DFT results

CaGeN [P4/nmm, tetragonal], +2% strain applied along the [001] axis; HSE06; softest optical mode frequency at q = 0 (negative if unstable) 129.0 1/cm
Rb3TlCl6 [P21/c, monoclinic]; r2SCAN+rVV10; minimum thallium–chlorine bond distance d_min 2.55 Å; minimum rubidium–chlorine bond distance d_min 3.11 Å